Calculated properties

According to MACE-MPA-0 (machine-learned potential), CdZnSn₂O₆ (space group R3, No. 146) has a unit cell volume (hexagonal axes) of 379.7 Å³ and a number of formula units Z of 3.
According to GGA-PBE, La₂V₃Ni₉As₇ (space group P6̄, No. 174) has a unit cell volume of 306.6 Å³, a number of atoms in the cell of 21 and a volume per atom of 14.60 Å³.
According to r²SCAN, Sc3Ni2Al7 (space group R-3m) has a unit cell volume (hexagonal axes) of 590.0 Å³ and a number of atoms in the cell of 36.
At the HSE level, HfZr₃Pd₈ (space group Immm, No. 71) shows a unit cell volume of 409.4 Å³ and a number of formula units Z of 2.
At the rigid-ion Morse (force field) level, Ca3Zn2O5 (space group R-3m) shows a unit cell volume (hexagonal axes) of 352.1 Å³ and a number of formula units Z of 3.
According to PET-OMat-S (machine-learned potential), TaVTe₄Se₄ (space group P2, No. 3) has a unit cell volume of 256.5 Å³ and a number of formula units Z of 1.
At the SevenNet-l3i5 (machine-learned potential) level, lithium orthoantimonate (space group P2/c, No. 13) shows a unit cell volume of 157.7 Å³, a number of atoms in the cell of 16 and a volume per atom of 9.855 Å³.
At the DFT-LDA level, ordered Hf₀.₅Zr₀.₅O₂ (space group P2₁/m, No. 11) shows a unit cell volume of 128.1 Å³, a number of atoms in the cell of 12 and a volume per atom of 10.67 Å³.
At the r²SCAN level, Ba₃CaGa₃ (space group P6₃/mmc, No. 194) shows a unit cell volume of 473.8 Å³ and a number of formula units Z of 2.
According to r²SCAN, kagome Fe3Sn2 (space group R-3m) has a unit cell volume (hexagonal axes, 30 atoms) of 492.6 Å³.
According to revPBE, rock-salt vanadium monohydride (space group Fm3̄m, No. 225) has a unit cell volume (8 atoms) of 62.59 Å³.
At the r²SCAN+U level, NiAu₂GeO₄ (space group P2/m, No. 10) shows a unit cell volume (8 atoms) of 95.36 Å³.
According to r²SCAN, CaIrO₃F (space group Pn3̄, No. 201) has a unit cell volume (Z = 12) of 848.2 Å³ and a volume per atom of 11.78 Å³.
At the r²SCAN level, Lu3ScTe6 (space group C2/m) shows a unit cell volume (Z = 2) of 645.2 Å³ and a volume per atom of 32.26 Å³.
At the r²SCAN level, AgBaF4 (space group Cmc21) shows a unit cell volume (24 atoms) of 404.2 Å³.
At the r²SCAN+rVV10 level, Cs₃Ag₂Hg₇ (space group I4/mmm, No. 139) shows a unit cell volume of 873.4 Å³, a number of formula units Z of 2 and a volume per atom of 36.39 Å³.